DFT results

PBEsol run on tetragonal BaCaNb2O6 (P4/mmm, tetragonal) finished: unit cell volume = 131.0 Å³, number of formula units Z = 1
r2SCAN+rVV10 run on tetragonal TaWSe (P4/nmm, tetragonal) finished: unit cell volume (6 atoms) = 110.2 Å³
r²SCAN run on monoclinic AgSbTe (C2/m, monoclinic) finished: unit cell volume = 354.6 Å³, number of formula units Z = 4, volume per atom = 29.55 Å³
HISS run on Pt2CuAl (P4/mmm) finished: unit cell volume = 54.63 Å³, number of formula units Z = 1, volume per atom = 13.66 Å³